Computed values

orthorhombic La5IrGe2 in Pbam, no. 55 by r²SCAN => ΔE_hull 15 meV/atom, E_coh 5.16 eV/atom, total density of states (TDOS) at E_F 0.74 per eV per atom, bare electronic specific heat coefficient γ 13.92 mJ/(mol K²), ρ_calc 7.30 g/cc, ΔH_f (incl. SOC) -0.842 eV/atom
tetragonal LuBi2O4Cl in P4/mmm, no. 123 by r²SCAN => phonon contribution to the entropy (T = 50 K) 24.8 J/(mol K), phonon contribution to the entropy (T = 100 K) 73.6 J/(mol K), phonon contribution to the entropy (T = 200 K) 156.8 J/(mol K), phonon contribution to the entropy (T = 298 K) 220.0 J/(mol K), phonon contribution to the entropy (T = 600 K) 347.2 J/(mol K), phonon contribution to the entropy (T = 1000 K) 446.4 J/(mol K)
orthorhombic YTa2N4 in Cmcm, no. 63 by r2SCAN, harmonic => r2SCAN first phonon gap ω_top/ω_bottom (no gap = 1) 1.05, E_ZPE (r2SCAN) 67.5 meV/atom, phonon entropy at 298 K calculated with r2SCAN 140.0 J/(mol K)
orthorhombic NbNiIrPt in Pmmm, no. 47 by PBEsol+DMFT => electronic heat capacity coefficient 3.520 mJ/(mol K²)
hexagonal MnCrP2 in P63/mmc, no. 194, lattice parameters set to MnWP2 values by PBEsol+DMFT => electronic heat capacity coefficient 24.436 mJ/(mol K²)
tetragonal Be16SnGe15As32 in P-4, no. 81 by r2SCAN, harmonic => r2SCAN first phonon gap ω_top/ω_bottom (no gap = 1) 1.06, E_ZPE (r2SCAN) 48.7 meV/atom, phonon entropy at 298 K calculated with r2SCAN 1664 J/(mol K)
monoclinic Ta6WRu3 in P21/m, no. 11 by r²SCAN => ΔE_hull 10 meV/atom, E_coh 7.79 eV/atom, total density of states (TDOS) at E_F 0.32 per eV per atom, bare electronic specific heat coefficient γ 7.5 mJ/(mol K²), ρ_calc 16.02 g/cc, ΔH_f (incl. SOC) -0.340 eV/atom
monoclinic MgTi5 in Cm, no. 8 by r²SCAN => ΔE_hull 96 meV/atom, E_coh 4.09 eV/atom, total density of states (TDOS) at E_F 0.90 per eV per atom, bare electronic specific heat coefficient γ 12.78 mJ/(mol K²), ρ_calc 4.05 g/cc
tetragonal TaVPd6 in P4/mmm, no. 123 by r²SCAN => ΔE_hull 4 meV/atom, E_coh 5.04 eV/atom, total density of states (TDOS) at E_F 0.34 per eV per atom, bare electronic specific heat coefficient γ 6.32 mJ/(mol K²), ρ_calc 12 g/cc, ΔH_f (incl. SOC) -0.386 eV/atom
CaBi2TaO8 in Cmmm by r²SCAN => ΔE_hull 96 meV/atom, E_coh 5.10 eV/atom, total density of states (TDOS) at E_F 0.15 per eV per atom, bare electronic specific heat coefficient γ 4.3 mJ/(mol K²), ρ_calc 7.68 g/cc, ΔH_f (incl. SOC) -1.908 eV/atom
Cr3Si-type Mo3Al by r²SCAN => heat capacity at constant volume (50 K) 12.0 J/(mol K), heat capacity at constant volume (100 K) 45.6 J/(mol K), heat capacity at constant volume (200 K) 78.8 J/(mol K), heat capacity at constant volume (298 K) 89.2 J/(mol K), heat capacity at constant volume (600 K) 96.8 J/(mol K), heat capacity at constant volume (1000 K) 98.8 J/(mol K)
tetragonal ZrNiGe in P4/nmm, no. 129, pressurized to 15 GPa by PBEsol+DMFT => electronic heat capacity coefficient 5.019 mJ/(mol K²)